Ti5Ru6Sn (Immm) by r²SCAN -> conventional cell volume 353.8 Å³, number of formula units Z 2
monoclinic Pb₂TlNaSe₄ (P2/m) by r2SCAN+rVV10 -> volume of the unit cell 212.6 Å³, number of formula units Z 1
rhombohedral Fe₄LiNa₃O₁₂ (R3) by r²SCAN -> volume of the conventional unit cell (hexagonal axes) 633.0 Å³, number of formula units Z 3
PtNiTe4 (P2/m) by r2SCAN+D3(BJ) -> cell volume V 142.0 Å³, number of atoms in the cell 6
cubic PtS₂ (Pa-3) by PBE+D3(BJ) -> conventional cell volume (12 atoms) 198.3 Å³
WAl5 (P6322) by PBEsol -> unit cell volume (Z = 2) 181.8 Å³, volume per atom 15.15 Å³
monoclinic Zr₆CN₅ (C2/m) by SevenNet-l3i5 (machine-learned potential) -> conventional cell volume (24 atoms) 299.0 Å³
orthorhombic Fe₃SiC (Cmcm) by PBEsol -> volume of the unit cell 196.2 Å³, number of formula units Z 4
Rb2PdSe2 (Immm) by MACE-MPA-0 (machine-learned potential) -> volume of the conventional unit cell (Z = 2) 306.1 Å³, volume per atom 30.61 Å³
Ba2CeRuO6 (Fm-3m) by r²SCAN -> cell volume V (Z = 4) 598.5 Å³
La4CoTe (C2/c) by r²SCAN -> volume of the conventional unit cell 779.3 Å³, number of formula units Z 4
monoclinic ordered Pb₃Zn₂SeTe₀.₅S₃.₅ (Pm) by PET-OMat-S (machine-learned potential) -> volume of the unit cell (20 atoms) 529.5 Å³
tetragonal Al₂TiSc (P4/mmm) by r²SCAN -> unit-cell volume 70.36 Å³, number of formula units Z 1, volume per atom 17.59 Å³
orthorhombic AlKSeTe (I2₁2₁2₁) by PET-OMAD-S (machine-learned potential) -> volume of the unit cell (16 atoms) 510.6 Å³
monoclinic Sn₂In₃Pt₃ (Pm) by PET-OMat-S (machine-learned potential) -> volume of the conventional unit cell (8 atoms) 173.5 Å³
trigonal Zr₃YC₂S₂ (P3m1) by r²SCAN -> unit-cell volume 130.4 Å³, number of atoms in the cell 8, volume per atom 16.30 Å³